First-principles data

Q: What does r2SCAN meta-GGA give for orthorhombic Sr4InSi3 (Pmm2)?
A: The distance to the convex hull is 20 meV per atom, the cohesive energy of the solid is 3.48 eV atom⁻¹, the density of states at the Fermi energy is 0.22 per eV per atom, the unrenormalized Sommerfeld coefficient γ0 is 4.16 mJ/(mol K²) and the density is 3.81 g/cm3.

Q: What does r2SCAN meta-GGA give for monoclinic Rh4Ir3Cu (C2/m)?
A: The distance to the convex hull is 13 meV per atom, the cohesive energy of the solid is 5.89 eV atom⁻¹, the density of states at the Fermi energy is 0.76 per eV per atom, the unrenormalized Sommerfeld coefficient γ0 is 14.24 mJ/(mol K²), the density is 15.98 g/cm3 and the formation energy with SOC is -0.018 eV atom⁻¹.

Task: estimate the r2SCAN meta-GGA result for hexagonal BaAg6Al4 (P-6m2).
Answer: distance to the convex hull 73 meV per atom, cohesive energy of the solid 3.18 eV atom⁻¹, density of states at the Fermi energy 0.42 per eV per atom, unrenormalized Sommerfeld coefficient γ0 11.0 mJ/(mol K²) and density 6.84 g/cm3

Q: What does r2SCAN meta-GGA give for Co59Fe28Y13 metallic glass (at.%) (remark: a learned potential made the glass)?
A: The S_vib(300 K) is 3.80 k_B per atom and the ZPE is 33.7 meV per atom.